First-principles data

| crystal | symmetry | functional | mean atomic volume [Å³/atom] |
|---|---|---|---|
| Pt₂NiAgCo₈ | No. 10 | MACE-MPA-0 (machine-learned potential) | 12.4 |
| Ba₂Ag₃In₅ | No. 72 | DFT-r2SCAN | 27.6 |